First-principles data

rhombohedral CaPuCl₆ [R3̄]; r²SCAN+U; Bader partial charge averaged over Ca sites: 1.63 e; Bader partial charge averaged over Pu sites: 2.33 e; Bader partial charge averaged over Cl sites: -0.66 e
SrLaCu2As2 [P-3m1], neutral Sr-on-La antisite, 24-atom cell; r²SCAN; electronic density of states near the Fermi level (within about 0.4 eV): 0.313 states/eV per atom